Calculated properties

crystal & space group & system & functional & remark & result \\
\hline
CaSc$_{3}$Fe & Pm-3m & - & r2SCAN+SOC & - & orbital moment per Fe atom (M ∥ a) 0.023 Bohr magnetons \\
cubic perovskite TlMnCl$_{3}$ & - & - & r2SCANh & - & bulk modulus 39 GPa \\
Sr$_{2}$ZnBi$_{2}$ & Pbcm & - & HSE06 & - & computed bandgap energy 0.64 eV \\
Ti5Cr & Cmmm & - & r2SCAN & - & lattice parameter a 4.528 angstrom; lattice constant b 13.94 angstrom; unit cell dimension c 3.082 angstrom; density 4.975 g/cm3; mean distance to the closest neighbouring atom 2.619 angstrom \\
Ta$_{4}$Sn$_{8}$Pt$_{4}$PSe$_{31}$ & P3m1 & - & r2SCAN & - & average DOS within approximately ±0.4 eV of the Fermi level 0.246 states/eV per atom \\
Ba3Zr2TiO9 & P-3m1 & (10-10) surface, ending in half a plane of O over BaZrO, 2 O and BaZrO, from the bulk band edges & r2SCAN & - & CBM depth below vacuum 3.40 eV \\
Ba8SrSb6 & R-3 & at 300 K & r2SCAN+rVV10 & - & frequency at which the normalised accumulated lattice thermal conductivity for 100 nm crystallites reaches 50% 31 cm⁻¹; frequency at which the normalised accumulated lattice thermal conductivity for 100 nm crystallites reaches 90% 93 cm⁻¹ \\
SmPaO4 & P4/mmm & temperature: 300 & r2SCAN & - & LTC in the direction of easiest heat flow at 300 K from the phonon Boltzmann equation at the r2SCAN level 10.25 W/m-K; r2SCAN-BTE orientationally averaged lattice thermal conductivity at 300 K in the isotopically pure limit 9.46 W/m-K; four-phonon scattering rate of heat-carrying phonons normalized to their total rate at 300 K (Boltzmann equation, r2SCAN functional) 4.3 %; phonon mean free path at which the normalized cumulative κ$_{L}$ reaches 0.5 (BTE with r2SCAN, T = 300 K) 13.1 nm; a-axis lattice thermal conductivity at 300 K (r2SCAN, phonon BTE) 10.25 W/m-K; κ$_{lat}$,b (300 K, BTE, r2SCAN) 10.25 W/m-K \\
KNiIO6 & P312 & at 600 K & r2SCAN & - & lattice thermal conductivity along the a axis within a single 100 nm grain 5.0 W/m-K; lattice thermal conductivity along the b axis within a single 100 nm grain 5.0 W/m-K; c-axis lattice thermal conductivity of a single 100 nm grain 0.67 W/m-K \\
hcp In & - & - & TM & - & average DOS within approximately ±0.2 eV of the Fermi level 0.478 states/eV per atom; average Fermi velocity 14.10 10⁵ m/s \\
TiTa$_{4}$W & C2/m & - & r2SCAN & - & 450 nm reflectance 46 %; 550 nm reflectance 46 %; 633 nm reflectance 51 %; 650 nm reflectance 53 % \\
Ba$_{2}$C$_{2}$Br & C2/c & keeping the Ba$_{2}$C$_{2}$I lattice & HSE06 & - & average DOS within approximately ±0.2 eV of the Fermi level 0.410 states/eV per atom \\
NbVMo$_{2}$ & Fm-3m & - & LDA & - & single-crystal elastic constant C44 65.49 GPa; ν (Hill average) 0.342; v$_{L}$ (polycrystal) 6.190 km s⁻¹; transverse elastic wave velocity in the polycrystal 3.034 km s⁻¹; elastic Debye temperature θ$_{D}$ 413.1 K \\
TlSr2MnO5 & P4/mmm & - & r2SCAN+U shifted to the HSE06 gap & - & computed E$_{onset}$ − E$_{g}$ 0.88 eV; photon energy hν at the 10 per micron onset of direct absorption 3.02 eV; direct-transition absorption coefficient α(589 nm) 0.00 per μm; maximum theoretical PV efficiency for a 0.5-micrometer-thick absorber (direct absorption only) 3.2 % \\
Ba$_{2}$ZnBi$_{2}$ & Ibam & Tb$_{\mathrm{Ba}}$ & HSE06 & 4f levels left out & transition level ε(+1/0) measured from the VBM 0.53 eV; transition level ε(+1/0) measured down from the CBM 0.02 eV \\
Y$_{2}$IrO$_{6}$ & P4$_{2}$/mnm & - & r2SCAN & - & average spin moment per Ir atom including induced moments 2.8 Bohr magnetons \\
Ti3Ni2Ag3 & P-62m & - & MACE-MPA-0 (machine-learned potential) & - & lowest optical-branch frequency at the BZ center (negative for an imaginary mode) 72.33 cm⁻¹ \\
V3RhIr2 & P4/mmm & - & r2SCAN & - & density of states at the Fermi level with spin-orbit coupling 0.85 per eV per atom; cohesive energy per atom with spin-orbit coupling (SOC) 5.83 eV/atom \\
GeAs2 & Pbam & - & r2SCAN & - & density 4.86 g/cm3; energy relative to competing phases -24 meV atom⁻¹; E$_{coh}$ per atom 3.27 eV/atom \\
Ca$_{4}$AgBi & C2/c & - & r2SCAN & - & mean Bader charge on calcium atoms 1.20 e; mean Bader charge on silver atoms -2.42 e; mean Bader charge on bismuth atoms -2.38 e \\
Ta$_{5}$Ga$_{2}$Ge & I4/mcm & - & r2SCAN & - & ħω_p (intraband, unscreened) 3.29 eV; smallest eigenvalue of the unscreened plasma frequency tensor 3.24 eV; lowest plasmon energy 20.27 eV; fraction of incident sunlight absorbed by an opaque specimen 46 %; visible light transmittance of a 10 nm film 25 %; hyperbolic bandwidth 0.00 eV \\
Rb2ZrW3O12 & R-3m & - & r2SCAN & - & mean Bader charge on rubidium atoms 0.93 e; mean Bader charge on zirconium atoms 2.72 e; mean Bader charge on tungsten atoms 3.20 e; mean Bader charge on oxygen atoms -1.18 e \\
AlPo & P63/mmc & - & r2SCAN+rVV10 & - & m$_{e}$* 0.36 m_e \\
Fe15Rh8B6 & Fm-3m & (111) surface, slab: large & RPBE & - & RPBE adsorption energy of O -0.50 eV \\